Calculated properties

crystal  symmetry  theory  net moment [μB per atom]
orthorhombic thallium yttrium fluoride TlYF₆  No. 38  HSE  0.0
monoclinic nickel rhenium oxide NiReO₄  No. 12  r²SCAN  0.0
Mg2ZnBeSe4  I-4  r2SCANh  0.0
hexagonal intermetallic Mn₂RhBe₃  No. 194  r²SCAN  0.0
LiYCSe  C2/m  r2SCAN+rVV10  0.0
rhombohedral TlIBr₂  No. 166  r2SCAN+rVV10  0.0
rhombohedral LiZr₂Te₂S  No. 166  HSE  0.0
orthorhombic La₄Ac₂O₆Te₃  No. 71  r²SCAN  0.0